{"formula": "calcite-type aluminum orthoborate", "sg": "#167", "xc": "r²SCAN shifted to the HSE06 gap", "threshold energy for direct absorption of 1 per micrometer [eV]": 8.54, "computed offset of the absorption onset above the band gap [eV]": 0.59, "threshold energy for direct absorption of 10 per micrometer [eV]": 9.23, "α_dir(589 nm) [per μm]": 0.00, "ideal solar cell efficiency for a 0.5 μm thick absorber with direct absorption only [%]": 0.0}